monoclinic RuCoP$_2$ (space group P2$_1$/m), +1% uniaxial strain parallel to [010] / PBEsol+DMFT / largest screened d-shell local moment in the paramagnetic phase: 0.074 μB / largest instantaneous d-shell magnetic moment: 1.425 μB / ratio of the quasiparticle effective mass to the band mass: 1.177